Compound  Symmetry  System  Theory  Hole deformation potential Ξh [eV]
As2BaSi  I-42d, No. 122  temperature: 600, bands: hse06, carriers: holes, doping: 19  strained cells' levels (r2SCAN, without spin-orbit coupling)  1.9
Al2Cu2SSe3  C2, No. 5  -  strained cells' levels (r2SCAN, without spin-orbit coupling)  0.7
orthorhombic zinc monoarsenide  -  temperature: 900, bands: hse06, carriers: holes, doping: 19  strained cells' levels (r2SCAN, without spin-orbit coupling)  2.1
MgSb2Te4  R-3m, No. 166  temperature: 600, bands: hse06, carriers: holes, doping: 19  strained cells' levels (r2SCAN, without spin-orbit coupling)  5.5
Te2TlY  R-3m, No. 166  temperature: 600, bands: hse06, carriers: holes, doping: 19  strained cells' levels (r2SCAN, without spin-orbit coupling)  3.4
alpha-cesium monoantimonide  P212121, No. 19  -  strained cells' levels (r2SCAN, without spin-orbit coupling)  0.9
AlCuTe4Zn2  I-42m, No. 121  -  strained cells' levels (r2SCAN, without spin-orbit coupling)  1.7
zirconium(II) bromide  P63/mmc, No. 194  temperature: 900, bands: hse06, carriers: holes, doping: 19  strained cells' levels (r2SCAN, without spin-orbit coupling)  0.7